HSE06 with spin–orbit coupling predicts that Cd4ZnSe5 [R3m] has a undoped Seebeck coefficient (a, 900 K) of -588 μV/K and a undoped Seebeck coefficient (c, 900 K) of -756 μV/K.